{"formula": "LaPO4", "sg": "Cmcm", "xc": "DFT-r2SCAN", "cell volume [Å³]": 336.2, "number of atoms in the cell": 24, "volume per atom [Å³]": 14.01}
{"formula": "MgGeSe2", "sg": "R-3m", "xc": "DFT-r2SCAN", "cell volume (hexagonal axes) [Å³]": 260.2, "number of atoms in the cell": 12}
{"formula": "CsFeOsSc4Te2", "sg": "Pmm2", "xc": "DFT-r2SCAN", "cell volume [Å³]": 484.6, "number of atoms in the cell": 18}
{"formula": "GePt3Si3Zr", "sg": "Pm", "xc": "DFT-PBEsol", "cell volume (Z = 1) [Å³]": 126.1, "volume per atom [Å³]": 15.76}
{"formula": "SSbSc2", "sg": "P-6m2", "xc": "DFT-r2SCAN", "cell volume [Å³]": 87.83, "number of formula units Z": 1}
{"formula": "Mg4CdGeS4Te2", "sg": "Cm", "xc": "PET-MAD-S 1.6 (machine-learned potential)", "cell volume [Å³]": 513.2, "number of formula units Z": 2, "volume per atom [Å³]": 21.38}
{"formula": "C6CaMg3", "sg": "Pm", "xc": "DFT-HSE06", "cell volume (Z = 1) [Å³]": 136.4, "volume per atom [Å³]": 13.64}
{"formula": "Al2NiPt3Y2", "sg": "P3m1", "xc": "DFT-r2SCAN", "cell volume (8 atoms) [Å³]": 145.2}
{"formula": "Ba2Cr2Cu2S5Te", "sg": "Pm", "xc": "SevenNet-0 (machine-learned potential)", "cell volume [Å³]": 269.2, "number of formula units Z": 1}
{"formula": "tetragonal CrB", "sg": "I41/amd", "xc": "DFT-PBE", "cell volume [Å³]": 133.4, "number of atoms in the cell": 16}
{"formula": "Ba2MgTeO6", "sg": "Fm-3m", "xc": "r2SCANh", "cell volume (40 atoms) [Å³]": 534.4}
{"formula": "AgI5Li4", "sg": "R3m", "xc": "r2SCAN+rVV10", "cell volume (hexagonal axes, Z = 3) [Å³]": 878.1}
{"formula": "AlGeMn", "sg": "I4/mmm", "xc": "DFT-r2SCAN", "cell volume [Å³]": 188.8, "number of formula units Z": 4}
{"formula": "AgBrF4Na4", "sg": "Cm", "xc": "DFT-r2SCAN", "cell volume (20 atoms) [Å³]": 317.2}
{"formula": "CV2", "sg": "P-3m1", "xc": "DFT-PBEsol", "cell volume (3 atoms) [Å³]": 31.71}
{"formula": "Al2MgPt2Y", "sg": "P-3m1", "xc": "DFT-r2SCAN", "cell volume [Å³]": 109.5, "number of atoms in the cell": 6}
{"formula": "TaWSi2C4", "sg": "P3m1", "xc": "DFT-r2SCAN", "cell volume (8 atoms) [Å³]": 94.99, "volume per atom [Å³]": 11.87}
{"formula": "Al4As3P", "sg": "I-42m", "xc": "GFN1-xTB (tight binding)", "cell volume [Å³]": 344.8, "number of formula units Z": 2}
{"formula": "fluorite-type Al2Au", "xc": "r2SCAN+D3(BJ)", "cell volume [Å³]": 213.5, "number of formula units Z": 4}
{"formula": "BiInS3", "sg": "R3m", "xc": "r2SCAN+D3(BJ)", "cell volume (hexagonal axes) [Å³]": 362.5, "number of atoms in the cell": 15}
{"formula": "CoCuLuP2", "sg": "F222", "xc": "DFT-r2SCAN", "cell volume [Å³]": 273.9, "number of formula units Z": 4}
{"formula": "Al2CO", "sg": "I-42d", "xc": "DFT-PBEsol", "cell volume (16 atoms) [Å³]": 179.6, "volume per atom [Å³]": 11.23}
{"formula": "Nb2Se5", "sg": "Fdd2", "xc": "DFT-PBEsol", "remark": "doubtful", "cell volume (Z = 8) [Å³]": 1629}
{"formula": "MnN5Zr4", "sg": "I4/m", "xc": "DFT-r2SCAN", "cell volume (Z = 2) [Å³]": 236.8, "volume per atom [Å³]": 11.84}
{"formula": "Ti2GaSeS2", "sg": "C2", "xc": "DFT-PBEsol", "cell volume (Z = 2) [Å³]": 194.7}
{"formula": "BaSrPF", "sg": "P4/nmm", "xc": "PET-MAD-S 1.6 (machine-learned potential)", "cell volume (Z = 2) [Å³]": 221.5}
{"formula": "CuTaO3", "sg": "R-3c", "xc": "r2SCAN+U+rVV10", "cell volume (hexagonal axes) [Å³]": 329.4, "number of atoms in the cell": 30}
{"formula": "CsGeI3", "sg": "P4/mbm", "xc": "MACE-MPA-0 (machine-learned potential)", "cell volume (10 atoms) [Å³]": 437.4, "volume per atom [Å³]": 43.74}
{"formula": "Hf3Zr3N", "sg": "R3", "xc": "DFT-r2SCAN", "cell volume (hexagonal axes, Z = 3) [Å³]": 421.9}
{"formula": "N2OTi2", "sg": "Cmc2_1", "xc": "DFT-PBEsol", "cell volume (20 atoms) [Å³]": 324.8, "volume per atom [Å³]": 16.24}
{"formula": "NSeTa", "sg": "C2/m", "xc": "DFT-r2SCAN", "cell volume [Å³]": 490.0, "number of formula units Z": 8}
{"formula": "AlNO4", "sg": "P3_121", "xc": "MACE-MPA-0+D3(BJ) (machine-learned potential)", "cell volume [Å³]": 180.5, "number of atoms in the cell": 18, "volume per atom [Å³]": 10.03}